Computed values

r²SCAN+rVV10 run on CoRhSe4 (space group P2/m) finished: C46 = -8.4 GPa
r²SCAN run on Mg3ZrIn4 (space group I4/mmm) finished: C11 = 100 GPa, C12 = 35.4 GPa, C13 = 47.3 GPa, C33 = 93.3 GPa, C44 = 14.9 GPa, C66 = 42.5 GPa
r²SCAN run on RbNb2PS10 (space group Pc) finished: C11 = 17.6 GPa, C12 = 6.4 GPa, C13 = 15.1 GPa, C22 = 16.9 GPa, C23 = 9.2 GPa, C33 = 77.7 GPa
r²SCAN run on TaMn4Ga (space group F-43m) finished: C11 = 226 GPa, C12 = 86.0 GPa, C44 = 90.0 GPa
r²SCAN run on Ni4IrPt3 (space group C2/m) finished: C44 = 124 GPa, C55 = 92.6 GPa, C66 = 139 GPa, C15 = -45.0 GPa, C25 = 1.7 GPa, C35 = 23.4 GPa
r²SCAN run on GdPtSi (space group I41md) finished: C11 = 177 GPa, C12 = 82.3 GPa, C13 = 109 GPa, C33 = 223 GPa, C44 = 41.0 GPa, C66 = 47.6 GPa
r²SCAN+rVV10 run on MoTeSe (space group R3m) finished: C11 = 155 GPa, C12 = 37.7 GPa, C13 = 14.4 GPa, C33 = 43.8 GPa, C44 = 16.8 GPa, C14 = 3.8 GPa
r²SCAN run on Zr6MnGa2 (space group P-62m) finished: C11 = 166 GPa, C12 = 68.8 GPa, C13 = 81.5 GPa, C33 = 107 GPa, C44 = 52.5 GPa